Simulation summary

r2SCAN+rVV10 run on Tl2Pt3Se2S2 [P2/m] finished: theoretical density = 10.11 g/cc, E_coh = 4.28 eV/atom
r2SCAN+U run on VBr3 [P6_3/mcm] finished: theoretical density = 3.91 g/cc, formation energy with respect to competing phases = 29 meV per atom [experiment: VBr3 (BiI3 type, R-3): density 4.2 g/cm³ (298 K, pycnometer)]
r2SCAN run on CaSi6 [Cmcm] finished: theoretical density = 2.65 g/cc, formation energy with respect to competing phases = 145 meV per atom, E_coh = 4.34 eV/atom, total DOS at the Fermi energy = 0.27 per eV per atom
r2SCAN+rVV10 run on CdMnI4 [C2/m] finished: theoretical density = 5.38 g/cc, formation energy with respect to competing phases = 4 meV per atom, E_coh = 2.52 eV/atom
r2SCAN run on CsNbO3 [P4mm] finished: theoretical density = 5.03 g/cc, formation energy with respect to competing phases = 54 meV per atom, E_coh = 5.81 eV/atom
r2SCAN+D4 run on BSeBr [P21] finished: theoretical density = 3.58 g/cc, formation energy with respect to competing phases = 57 meV per atom
r2SCAN+rVV10 run on GaSbO3 [R-3] finished: theoretical density = 5.43 g/cc, formation energy with respect to competing phases = 23 meV per atom, E_coh = 4.65 eV/atom
PBE run on K2S3 [Cmc2_1] finished: theoretical density = 2.03 g/cc, formation energy with respect to competing phases = -7 meV per atom, E_coh = 2.99 eV/atom [experiment: density 2.102 g/cm³]
PBE run on Li2BaSnSe4 [I-42m] finished: theoretical density = 4.39 g/cc, formation energy with respect to competing phases = -29 meV per atom, E_coh = 3.53 eV/atom
r2SCAN+U run on KNiF4 [P-62m] finished: theoretical density = 3.44 g/cc, formation energy with respect to competing phases = 72 meV per atom
r2SCAN run on RbSiON [Iba2] finished: theoretical density = 4.00 g/cc, E_coh = 5.07 eV/atom
r2SCAN run on Cu3Zn2S5 [P6_3/mmc] finished: theoretical density = 4.44 g/cc, E_coh = 3.48 eV/atom, total DOS at the Fermi energy = 0.167 per eV per atom
r2SCAN run on Zr2CoP [P2_1/m], without spin polarization finished: theoretical density = 6.81 g/cc, E_coh = 5.83 eV/atom, total DOS at the Fermi energy = 0.717 per eV per atom
PBEsol run on Y2PbSnO6 [R32] finished: theoretical density = 6.678 g/cc, avg. NN distance rNN = 2.097 angstrom, lattice parameter a = 5.895 angstrom, c-axis length = 14.87 angstrom, average distance from the Sn site to its 3 nearest neighbors = 1.956 angstrom
r2SCAN run on NiPO4 [C2/c] finished: theoretical density = 4.28 g/cc, E_coh = 5.00 eV/atom, total DOS at the Fermi energy = 0.08 per eV per atom
r2SCAN run on KScSe2 [R-3m] finished: theoretical density = 3.85 g/cc, formation energy with respect to competing phases = -131 meV per atom, E_coh = 4.36 eV/atom